First-principles data

r²SCAN+U run on tetragonal AgCuF4 (I4/mcm) finished: reflectance (450 nm) = 10 %, reflectance (550 nm) = 9 %, reflectance (633 nm) = 3 %, reflectance (650 nm) = 2 %
r²SCAN run on cubic Ca3Ru4Ga4 (I-43m) finished: reflectance (450 nm) = 38 %, reflectance (550 nm) = 51 %, reflectance (633 nm) = 60 %, reflectance (650 nm) = 62 %
r²SCAN run on cubic Ti3VN4 (Pm-3m) finished: reflectance (450 nm) = 36 %, reflectance (550 nm) = 65 %, reflectance (633 nm) = 67 %, reflectance (650 nm) = 67 %
r²SCAN run on SrRhIrGe2 (P4/nmm) finished: reflectance (450 nm) = 52 %, reflectance (550 nm) = 52 %, reflectance (633 nm) = 61 %, reflectance (650 nm) = 62 %
r²SCAN run on ScPt2Si2 (P4/nmm) finished: reflectance (450 nm) = 47 %, reflectance (550 nm) = 46 %, reflectance (633 nm) = 48 %, reflectance (650 nm) = 48 %
r²SCAN run on cubic TiRuIrIn (F-43m) finished: reflectance (450 nm) = 57 %, reflectance (550 nm) = 50 %, reflectance (633 nm) = 56 %, reflectance (650 nm) = 57 %
r²SCAN run on ZrNbAl4 (F-43m) finished: reflectance (450 nm) = 52 %, reflectance (550 nm) = 50 %, reflectance (633 nm) = 55 %, reflectance (650 nm) = 54 %
r²SCAN run on monoclinic PtAl (C2/m) finished: reflectance (450 nm) = 48 %, reflectance (550 nm) = 50 %, reflectance (633 nm) = 48 %, reflectance (650 nm) = 48 %
r²SCAN run on tetragonal YPd4Ge2 (P42/mnm) finished: reflectance (450 nm) = 53 %, reflectance (550 nm) = 55 %, reflectance (633 nm) = 59 %, reflectance (650 nm) = 61 %
r²SCAN run on LaMgCu2Al (I-4m2) finished: reflectance (450 nm) = 52 %, reflectance (550 nm) = 61 %, reflectance (633 nm) = 61 %, reflectance (650 nm) = 60 %
r²SCAN run on SrMgPd5P2 (P4/mmm) finished: reflectance (450 nm) = 55 %, reflectance (550 nm) = 57 %, reflectance (633 nm) = 63 %, reflectance (650 nm) = 63 %
r²SCAN run on La2Mg3Cu2Al (Cm) finished: reflectance (450 nm) = 66 %, reflectance (550 nm) = 67 %, reflectance (633 nm) = 64 %, reflectance (650 nm) = 65 %
r²SCAN run on tetragonal RhPd3 (I4/mmm) finished: reflectance (450 nm) = 70 %, reflectance (550 nm) = 74 %, reflectance (633 nm) = 74 %, reflectance (650 nm) = 74 %
r²SCAN run on Ba3Zn2In2Sn4 (P-3m1) finished: reflectance (450 nm) = 48 %, reflectance (550 nm) = 48 %, reflectance (633 nm) = 48 %, reflectance (650 nm) = 48 %
r²SCAN run on tetragonal Hf4WZn3 (P4/mmm) finished: reflectance (450 nm) = 48 %, reflectance (550 nm) = 51 %, reflectance (633 nm) = 51 %, reflectance (650 nm) = 51 %
r²SCAN run on tetragonal SrAgAu2Ga (I-4m2) finished: reflectance (450 nm) = 63 %, reflectance (550 nm) = 70 %, reflectance (633 nm) = 74 %, reflectance (650 nm) = 74 %
r²SCAN+rVV10 run on NbTe2 (Fmm2) finished: reflectance (450 nm) = 36 %, reflectance (550 nm) = 40 %, reflectance (633 nm) = 36 %, reflectance (650 nm) = 35 %
r²SCAN run on La2Mg4RuPt (Amm2) finished: reflectance (450 nm) = 55 %, reflectance (550 nm) = 54 %, reflectance (633 nm) = 55 %, reflectance (650 nm) = 56 %
r²SCAN run on ScPdAs (P-62m) finished: reflectance (450 nm) = 43 %, reflectance (550 nm) = 51 %, reflectance (633 nm) = 46 %, reflectance (650 nm) = 46 %
r²SCAN+rVV10 run on La4RhPSe2 (P2/m) finished: reflectance (450 nm) = 36 %, reflectance (550 nm) = 34 %, reflectance (633 nm) = 33 %, reflectance (650 nm) = 33 %
r²SCAN run on cubic MgIr (Pm-3m) finished: reflectance (450 nm) = 51 %, reflectance (550 nm) = 49 %, reflectance (633 nm) = 76 %, reflectance (650 nm) = 80 %
r²SCAN run on tetragonal Cu2HgSnS4 (I-42m) finished: reflectance (450 nm) = 24 %, reflectance (550 nm) = 25 %, reflectance (633 nm) = 27 %, reflectance (650 nm) = 28 %
r²SCAN run on orthorhombic Pd3Bi2P (Cmcm) finished: reflectance (450 nm) = 59 %, reflectance (550 nm) = 63 %, reflectance (633 nm) = 60 %, reflectance (650 nm) = 60 %
r²SCAN run on Hf3Ag5 (P4/mmm) finished: reflectance (450 nm) = 61 %, reflectance (550 nm) = 70 %, reflectance (633 nm) = 63 %, reflectance (650 nm) = 63 %